Computed values

TiRuO4 [I4_1md] by r²SCAN+U => unit cell volume 253.4 Å³, number of formula units Z 4, volume per atom 10.56 Å³
Ti2CoH2 [I4/mmm] by PET-OMat-S (machine-learned potential) => unit cell volume 96.32 Å³, number of formula units Z 2